First-principles data

Calculations on Ta3Au on Si(001) with DFT (r2SCAN) yield an areal energy density of the interface of 0.51 J/m^2.

With DFT (r2SCAN), we obtain for the La/Si(001) interface an areal energy density of the interface of -1.81 J/m^2.